Calculated properties

According to HISS, defect chalcopyrite zinc indium telluride (using the r2SCAN-rVV10 relaxed structure) has a calculated direct band gap of 2.02 eV. Experimentally, it has a smallest direct gap of 1.87 eV (reflectivity). At the r2SCAN level, Al2 Pd1 Sc4 Zn1 (R3̄m) (remark: metallic, and in good metals electrons carry most of the heat) shows a bulk-to-shear modulus ratio of 2.07, a longitudinal wave velocity of 5.72 km/s, a speed of sound (transverse waves) of 3.10 km/s, a Debye-averaged speed of sound of 3.46 km/s, a TD of 387 K and an amorphous limit of the lattice thermal conductivity of 0.93 W m-1 K-1.